{"formula": "Ba2ScIrO6", "sg": "Fm-3m", "xc": "r2SCAN", "calculated insulating-spin bandgap [eV]": 3.02}
{"formula": "K2ZrGe2O7", "sg": "C2/c", "case": "Zr on K's site", "xc": "r2SCAN with HSE06 band edges", "E_ZPL (hole capture, initial charge -3) [eV]": 4.31, "Franck–Condon relaxation energy on hole trapping by the -3 charge state [eV]": 1.33, "⟨ħω⟩ (h⁺ capture, initial q = -3) [meV]": 39, "lower limit of the Huang-Rhys parameter for hole capture at q = -3": 34.0, "crossing-point barrier for nonradiative multiphonon hole capture by the center in charge state -3 [eV]": 1.67, "luminescence peak if a centre of charge -3 captures a hole radiatively [eV]": 2.98}
{"formula": "HgZnSe2", "sg": "P3m1", "xc": "Stillinger-Weber (force field)", "atomic volume [Å³/atom]": 25.3}
{"formula": "Cu3In", "sg": "Pm-3m", "xc": "HSE06", "remark": "doubtful: it includes the strain energy of another functional's geometry", "E_form [eV per atom]": -0.03}